Computed values

When La₃Ru₂Pd in P4/mmm is calculated with r2SCAN meta-GGA, the energy above the convex hull is 107 meV/atom, the cohesive energy per atom is 5.08 eV atom⁻¹, the electronic density of states at the Fermi level N(EF) is 0.40 per eV per atom, the bare electronic specific heat coefficient γ is 5.64 mJ/(mol K²) and the crystallographic density Dx is 8.71 g/cc.

When ordered ZnIn₀.₅Ga₁.₅ in C2/m is calculated with r2SCAN meta-GGA, the energy above the convex hull is 62 meV/atom, the cohesive energy per atom is 2.25 eV atom⁻¹, the electronic density of states at the Fermi level N(EF) is 0.29 per eV per atom, the bare electronic specific heat coefficient γ is 2.04 mJ/(mol K²) and the crystallographic density Dx is 6.41 g/cc.

We ran r2SCAN meta-GGA on Ca₆PdAu₅ in Cmmm and found that its energy above the convex hull is 38 meV/atom, its cohesive energy per atom is 3.60 eV atom⁻¹, its electronic density of states at the Fermi level N(EF) is 0.62 per eV per atom, its bare electronic specific heat coefficient γ is 17.6 mJ/(mol K²), its crystallographic density Dx is 7.98 g/cc and its ΔHf (incl. SOC) is -0.794 eV atom⁻¹.

When V3O5F in Pmn21 is calculated with r2SCAN meta-GGA, the energy above the convex hull is 6 meV/atom, the cohesive energy per atom is 6.00 eV atom⁻¹, the electronic density of states at the Fermi level N(EF) is 0.29 per eV per atom, the bare electronic specific heat coefficient γ is 6.21 mJ/(mol K²) and the crystallographic density Dx is 4.58 g/cc.

When BaScAu2Sb2 in P-3m1 is calculated with r2SCAN+rVV10, the energy above the convex hull is 92 meV/atom, the cohesive energy per atom is 4.12 eV atom⁻¹, the electronic density of states at the Fermi level N(EF) is 0.55 per eV per atom, the bare electronic specific heat coefficient γ is 7.86 mJ/(mol K²), the crystallographic density Dx is 8.80 g/cc and the ΔHf (incl. SOC) is -0.853 eV atom⁻¹.

We ran r2SCAN+rVV10 on Y3InO in P1 and found that its energy above the convex hull is 83 meV/atom, its cohesive energy per atom is 5.24 eV atom⁻¹, its electronic density of states at the Fermi level N(EF) is 0.44 per eV per atom, its bare electronic specific heat coefficient γ is 5.25 mJ/(mol K²) and its crystallographic density Dx is 5.26 g/cc.

When Sc4GaBiN in Cmcm is calculated with r2SCAN meta-GGA, the energy above the convex hull is 93 meV/atom, the cohesive energy per atom is 4.79 eV atom⁻¹, the electronic density of states at the Fermi level N(EF) is 0.55 per eV per atom, the bare electronic specific heat coefficient γ is 9.10 mJ/(mol K²), the crystallographic density Dx is 5.63 g/cc and the ΔHf (incl. SOC) is -1.057 eV atom⁻¹.

We ran r2SCAN+rVV10 on Sr3Ag2O4Br2 in I4/mmm and found that its energy above the convex hull is 0.0 meV/atom, its cohesive energy per atom is 4.35 eV atom⁻¹, its electronic density of states at the Fermi level N(EF) is 0.12 per eV per atom, its bare electronic specific heat coefficient γ is 3.2 mJ/(mol K²) and its crystallographic density Dx is 5.82 g/cc.